r2SCAN predicts that Sn5GeSi3C [Cm] (at 0.5 GPa) has a lattice parameter a of 21.43 angstrom, a b-axis lattice constant of 4.113 angstrom, a cell parameter along the c axis of 5.827 angstrom, a ρ_calc of 5.120 g/cc, an average nearest-neighbour interatomic distance of 2.394 angstrom and a shortest C–neighbor distance in the first coordination shell of 2.215 angstrom.
PBEsol gives rhodium at the cobalt position in CoMnGe [P6_3/mmc] (1 in 12) a lattice parameter a of 4.041 angstrom, a cell parameter along the c axis of 5.040 angstrom, a mean dopant-site bond length (CN = 11) of 2.591 angstrom and a relative change in mean atomic volume of 1.390 %.
r2SCAN predicts that Li2TlGaSe4 [I-4] has a lattice parameter a of 5.943 angstrom, a cell parameter along the c axis of 11.47 angstrom, a ρ_calc of 4.950 g/cc and an average nearest-neighbour interatomic distance of 2.480 angstrom.
r2SCAN predicts that Nb3Ge5As [C2] has a lattice parameter a of 4.995 angstrom, a b-axis lattice constant of 8.655 angstrom, a cell parameter along the c axis of 6.760 angstrom, a ρ_calc of 8.146 g/cc, an average nearest-neighbour interatomic distance of 2.649 angstrom and a β (conventional cell) of 90.49 degrees.